Computed values

[r2SCAN with HSE06 band edges] layered perovskite Ca3Ti2O7, O self-interstitial: unpaired electrons (charge +2) = 0.00, unpaired electrons (charge +1) = 1, unpaired electrons (charge 0) = 0.00, unpaired electrons (charge -2) = 0.00
[HSE06] B4AsP3 (P-43m): computed band gap = 1.9 eV
[SCAN+rVV10] La4TeSe3At4 (Cm): formation energy = -1.9 eV per atom
[r2SCAN+rVV10] Co2Al2SiGe (Imma): volume = 14 Å³ per atom